First-principles data

* aluminium sulphide (Al₂S₃) in Cmc2₁: r2SCAN r2SCAN gap without the coupling 3.12 eV [measured: Al2S3 (wurtzite): band gap = 4.1 eV (298 K)]